Calculated properties

Cu1 S5 Sb2 Sc1 (space group No. 36) was studied in r²SCAN+rVV10, where its exfoliation energy without layer relaxation equals 85.6 meV/Å^2, its bulk interlayer spacing equals 8.96 angstrom and its closest interlayer contact distance equals 3.02 angstrom.